Simulation summary

- ordered Mg<sub>0.75</sub>Cd<sub>0.25</sub>Te (P-4m2, tetragonal), substitutional cobalt impurity at the cadmium site: the study of a defect in HSE06 (in r2SCAN+rVV10's lattice) E<sub>A</sub> − E<sub>VBM</sub> of the defect (HSE06) 2.26 eV, deepest defect level from the nearest band edge (HSE06) 0.51 eV